{"compound": "Sr5CaAg4Hg2", "space_group": "C2/m", "method": "DFT-LDA", "volume of the unit cell [Å³]": 628.2, "number of atoms in the cell": 24}
{"compound": "MoIr2", "space_group": "Cmcm", "method": "r²SCAN", "conventional cell volume [Å³]": 174.1, "number of formula units Z": 4, "volume per atom [Å³]": 14.51}
{"compound": "ZnIn2SiAs4", "space_group": "I-4", "method": "r²SCAN", "volume of the unit cell [Å³]": 395.2, "number of atoms in the cell": 16, "volume per atom [Å³]": 24.70}
{"compound": "ThUOs2", "space_group": "R-3m", "method": "GGA-PBE", "unit-cell volume (hexagonal axes, 12 atoms) [Å³]": 268.6, "volume per atom [Å³]": 22.38}
{"compound": "LaRu2B2", "space_group": "Fddd", "method": "r²SCAN", "unit cell volume (Z = 8) [Å³]": 604.8}
{"compound": "KLaSn2O6", "space_group": "P4/mmm", "method": "CHGNet 0.3.0 (machine-learned potential)", "cell volume [Å³]": 139.1, "number of formula units Z": 1}
{"compound": "Na5GaGe2", "space_group": "P21/m", "method": "GGA-PBEsol", "cell volume V (Z = 2) [Å³]": 419.0}
{"compound": "Nb3W6Mo2", "space_group": "C2/m", "method": "r²SCAN", "cell volume V (Z = 2) [Å³]": 358.9, "volume per atom [Å³]": 16.32}
{"compound": "Ag8In8Te7Se8Cl", "space_group": "C2", "method": "GGA-PBEsol", "volume of the conventional unit cell [Å³]": 1931, "number of atoms in the cell": 64}
{"compound": "MoSn3Se8", "space_group": "P3m1", "method": "r²SCAN+rVV10", "unit cell volume [Å³]": 300.5, "number of formula units Z": 1, "volume per atom [Å³]": 25.04}
{"compound": "VTa2Si6", "space_group": "Fmmm", "method": "optB86b-vdW", "unit cell volume [Å³]": 509.0, "number of atoms in the cell": 36}
{"compound": "HgZnSiS4", "space_group": "I-4", "method": "PW91", "unit cell volume (Z = 2) [Å³]": 327.2}